DFT results

formula	space group	method	result	experiment
AgAlCu	P3m1	DFT-PBEsol	V/N 15 A^3/atom	-
β-O5V2	-	r²SCAN+U	density 3.71 g cm⁻³; energy above the convex hull of competing phases 23 meV per atom	O5V2 (shcherbinaite, Pmmn): density = 3.36 g/cm³ (synthetic)
RbK(IO3)2	Pm	DFT (r2SCAN)	highest zone-centre vibrational wavenumber excluding the longitudinal-optical (LO) shift 797 cm⁻¹	-
zinc-blende CdSe	F-43m	DFT-PBEsol	directionally averaged lattice thermal conductivity κL at 300 K 8.603 W m-1 K-1; average κL at 300 K (isotopically pure) 8.901 W m-1 K-1	CdSe (P63mc): thermal conductivity = 9 W/(m K) (300 K, approximate)